## I2 P1 Zr2 (No. 164)
r²SCAN+rVV10 results
field gradient Vzz (Zr): 1.11 ×10²¹ V/m²
field gradient's asymmetry (Zr): 0.00
quadrupole coupling size (Zr): 4.72 MHz
highest NQR line (Zr): 1.42 MHz
field gradient Vzz (P): 0.43 ×10²¹ V/m²
field gradient's asymmetry (P): 0.00

## K4CeY3Se8 (R-3m)
r²SCAN+rVV10 results
field gradient Vzz (Y): 1.35 ×10²¹ V/m²
field gradient's asymmetry (Y): 0.33